Calculated properties

Cu2MgSiTe4 in Pmn21 | r²SCAN+rVV10 | unit-cell volume: 418.1 Å³ | number of formula units Z: 2
Sc5Mg3Rh2Cd2 in F-43m | DFT-r2SCAN | unit-cell volume: 2039 Å³ | number of formula units Z: 8 | volume per atom: 21.24 Å³
Mg5Cu3Sb5 in Imm2 | DFT-r2SCAN | unit-cell volume (26 atoms): 565.5 Å³
TaW3S8 in Pmm2 | GFN1-xTB (tight binding) | unit-cell volume: 202.0 Å³ | number of atoms in the cell: 12
CsCl-type barium telluride | DFT-PBEsol | unit-cell volume (2 atoms): 72.10 Å³
RhIn2 in P4/mmm | DFT-PBEsol | unit-cell volume: 62.27 Å³ | number of atoms in the cell: 3 | volume per atom: 20.76 Å³
PtGa15Se40 in P1 | r²SCAN+rVV10 | unit-cell volume (56 atoms): 1434 Å³
Tl2SnAs2Se6 in P-3 | r²SCAN+rVV10 | unit-cell volume: 311.4 Å³ | number of atoms in the cell: 11
SrZn2PAs in P3m1 | DFT-PBEsol | unit-cell volume: 104.5 Å³ | number of formula units Z: 1
YTh2C6 in C2/c | DFT-PBEsol | unit-cell volume: 527.0 Å³ | number of formula units Z: 4 | volume per atom: 14.64 Å³
rhombohedral bismuth | PET-OMAD-S (machine-learned potential) | unit-cell volume (hexagonal axes): 206.5 Å³ | number of atoms in the cell: 6 | volume per atom: 34.41 Å³
CsKO2Cl in Cm | DFT-r2SCAN | unit-cell volume: 271.9 Å³ | number of formula units Z: 2
Ga3AlAs2Bi2 in Pmm2 | PET-OMat-S (machine-learned potential) | unit-cell volume: 227.7 Å³ | number of atoms in the cell: 8
VWN2 in Pmm2 | DFT-PBEsol | unit-cell volume (Z = 1): 37.00 Å³
Sr4Al5Si in Amm2 | DFT-r2SCAN | unit-cell volume: 587.7 Å³ | number of atoms in the cell: 20
Au3SnSb in P2/m | DFT (LDA) | unit-cell volume: 221.7 Å³ | number of formula units Z: 2
hafnium nitride in P63/mmc | DFT-PBEsol | unit-cell volume: 45.33 Å³ | number of formula units Z: 2 | volume per atom: 11.33 Å³
rock-salt zirconium nitride in Fm-3m | DFT-PBEsol | unit-cell volume: 94.33 Å³ | number of formula units Z: 4
ordered Sn0.125Si0.375Ge0.5 in P3m1 | DFT-PBEsol | unit-cell volume (8 atoms): 183.6 Å³
CsPaO3 in Pm-3m | DFT-HSE06 | unit-cell volume (Z = 1): 85.90 Å³
MoAl31Bi16Sb16 in P1 | HSEsol | unit-cell volume: 1919 Å³ | number of atoms in the cell: 64
Ti4CdC3 in P63/mmc | DFT-r2SCAN | unit-cell volume: 200.6 Å³ | number of formula units Z: 2 | volume per atom: 12.54 Å³
MgRhCuGa in F-43m | optB88-vdW | unit-cell volume: 229.9 Å³ | number of atoms in the cell: 16 | volume per atom: 14.37 Å³
Ti2Nb2Cr6CoNi in P2/m | DFT-HSE06 | unit-cell volume: 155.1 Å³ | number of atoms in the cell: 12
TiHfGaAl in Pmmm | MACE-MPA-0 (machine-learned potential) | unit-cell volume: 68.16 Å³ | number of formula units Z: 1
Al4GeC2 in Pnma | DFT-r2SCAN | unit-cell volume (Z = 4): 423.6 Å³
MnFe2Ni2Ir7 in Cmm2 | DFT-PBEsol | unit-cell volume: 614.9 Å³ | number of formula units Z: 4 | volume per atom: 12.81 Å³
AlB6N4As3 in Cm | GFN1-xTB (tight binding) | unit-cell volume (Z = 2): 267.0 Å³
Mn3Co6Ge2As in Immm | DFT-r2SCAN | unit-cell volume: 277.4 Å³ | number of formula units Z: 2 | volume per atom: 11.56 Å³
CsSnIBr2 in P4/mbm | r²SCAN+rVV10 | unit-cell volume: 400.5 Å³ | number of formula units Z: 2
V13Cr3 in Amm2 | DFT-r2SCAN | unit-cell volume: 419.2 Å³ | number of formula units Z: 2
barium zirconium selenide in Pm-3m | r²SCAN+rVV10 | unit-cell volume: 143.7 Å³ | number of atoms in the cell: 5